At the DFT (r2SCAN) level, K₅IO₆ (C2/m) shows a unit cell volume (24 atoms) of 412.8 Å³.
At the DFT (r2SCAN) level, LuZrCN (P4/mmm) shows a unit cell volume of 52.48 Å³ and a number of formula units Z of 1.
According to DFT (r2SCAN), BaAg2O2 (I41/amd) has a unit cell volume (20 atoms) of 370.8 Å³ and a volume per atom of 18.54 Å³.
At the DFT-PBE level, SeMoO₆ (P4/mmm) shows a unit cell volume (Z = 1) of 106.6 Å³.
According to DFT (r2SCAN), As₈P₈Te₄ (P-1) has a unit cell volume (Z = 1) of 596.4 Å³ and a volume per atom of 29.82 Å³.
At the PET-MAD-S 1.6 (machine-learned potential) level, CsAgSiF₆ (P312) shows a unit cell volume (9 atoms) of 170.4 Å³.
According to DFT (r2SCAN), CuZnSi₂O₆ (C2/c) has a unit cell volume (Z = 4) of 443.6 Å³.
At the PET-OMAD-S (machine-learned potential) level, SnGe (R-3m) shows a unit cell volume (hexagonal axes) of 345.2 Å³, a number of formula units Z of 6 and a volume per atom of 28.77 Å³.
At the DFT (LDA) level, In2GaAsBi2 (Imm2) shows a unit cell volume (Z = 2) of 377.5 Å³.
According to MS0, Mo₃Ru (Immm) has a unit cell volume (Z = 2) of 121.0 Å³ and a volume per atom of 15.12 Å³.
According to hybrid DFT (HSE06), La₁₂Cu₁₁CoO₃₆ (P-1) has a unit cell volume (60 atoms) of 687.6 Å³.
According to HSE06+D3(BJ), C₁₂H₁₆NiO₂Se₈ (P-1) (remark: doubtful: it relaxed to a cell whose proportions differ from the given one's by over 8%) has a unit cell volume of 507.1 Å³ and a number of atoms in the cell of 39.
According to r2SCAN+rVV10, Mg₂Te₃ (C2/c) has a unit cell volume of 577.2 Å³ and a number of atoms in the cell of 20.
At the optB88-vdW level, chalcopyrite cadmium germanium diarsenide shows a unit cell volume of 428.4 Å³, a number of formula units Z of 4 and a volume per atom of 26.78 Å³.
According to DFT-PBEsol, Li6CoMnN4 (I222) (remark: doubtful) has a unit cell volume (24 atoms) of 206.5 Å³ and a volume per atom of 8.606 Å³.
According to optB88-vdW, Al2Se3 (Cmc21) has a unit cell volume of 468.6 Å³, a number of atoms in the cell of 20 and a volume per atom of 23.43 Å³.